At the r2SCAN level, SrSnO₃ (Imma) (ε_[010] = +3.6%, uniaxial) shows a mean electron mass of 0.33 electron masses.
At the r2SCAN+rVV10 level, Y₄SnSb₃ (Pm3̄m) shows a states at the Fermi level per eV per atom of its element (Y 4d) of 0.24, a states at the Fermi level per eV per atom of its element (Sn 5s) of 0.006, a states at the Fermi level per eV per atom of its element (Sn 5p) of 0.82, a states at the Fermi level per eV per atom of its element (Sb 5s) of 0.003 and a states at the Fermi level per eV per atom of its element (Sb 5p) of 0.15.
According to r2SCAN, the (310) face of Sc₃Nb₂Fe₈Zn₂ (I4̄) has a surface energy of 2.15 J/m².
According to r2SCAN, SrPd₄In₈ (I4/mmm) has a plasma frequency of 4.53 eV, a rms Fermi velocity of 7.05 ×10⁵ m/s, a resistivity times mean free path of 18.0 ×10⁻¹⁶ Ω m², a lowest plasma frequency of 4.08 eV, a highest plasma frequency of 4.73 eV and a resistivity times mean free path along best axis of 16.8 ×10⁻¹⁶ Ω m².
According to r2SCAN, BaGdO₃ (R3̄c) has an interband ε2 (0.5 eV) of 19, an interband ε2 (0.75 eV) of 15, an interband ε2 (1 eV) of 6.7, an interband ε2 (1.25 eV) of 4.1, an interband ε2 (1.5 eV) of 2.5 and an interband ε2 (2 eV) of 1.3.
According to r2SCAN+rVV10, Cu₃MoTe₄ (P4̄3m) has a density of 6.55 g/cm³, an energy above competing phases of 51 meV/atom, a cohesive energy of 3.66 eV/atom and a states at Fermi level of 0.36 per eV per atom.
At the r2SCAN level, C (Pmma) (no spin) shows a density of 2.07 g/cm³, a cohesive energy of 7.44 eV/atom and a states at Fermi level of 0.082 per eV per atom. Experiment gives C (diamond, Fd-3m) a cohesive energy of 170 kcal/mol (approximate). Experiment gives C (lonsdaleite, P63/mmc) a density of 3.51 g/cm³.
According to r2SCAN+rVV10, NiB₃₁N₃₂ (C2) has a magnetisation of 0.00 T.
According to r2SCAN, Sr(OH)I (C2/m) has an energy of formation of -2.04 eV per atom.
According to r2SCAN+U, MnGa2SbO8 (Cmmm) has a nearest neighbours (Mn–O) of 1.88 Å, a nearest neighbours (Ga–O) of 1.94 Å and a nearest neighbours (Sb–O) of 1.95 Å.
At the r2SCAN+rVV10 level, RbTlCu₂Br₄ (I222) shows an energy above hull of 50 meV/atom, a cohesive energy of 3.04 eV/atom, a density of 5.07 g/cm³ and a formation energy with spin-orbit coupling of -0.843 eV/atom.
According to r2SCAN+rVV10, 4Hc-TaSe₂ (P6₃mc) has a states at the Fermi level per eV per atom of its element (Ta 5d) of 0.98 and a states at the Fermi level per eV per atom of its element (Se 4p) of 0.14.
According to AM05, a Sb_Ag center (site 2 of 2) in AuAg₂GeSe₄ (I4̄) (1-in-8 replacement) has a density of states within about 0.4 eV of the Fermi level of 0.441 states/eV per atom.
At the r2SCAN level, K₃CuSn₄ (Pmmn) shows an energy of formation of -0.28 eV per atom.
According to r2SCAN, SrY2InO (P4/mmm) has a field gradient Vzz (Sr) of -1.43 ×10²¹ V/m², a field gradient's asymmetry (Sr) of 0.00, a quadrupole coupling size (Sr) of 10.5 MHz, a highest NQR line (Sr) of 1.75 MHz, a field gradient Vzz (Y) of -5.24 ×10²¹ V/m² and a field gradient's asymmetry (Y) of 0.96.
According to r2SCAN, Sr₆TiO₈ (Fm3̄m) has a band gap's slope at 300 K (by thermal expansion) of -0.22 meV/K, a band gap's zero point shift (by thermal expansion) of -41 meV and a band gap's shift at 300 K (by thermal expansion) of -83 meV.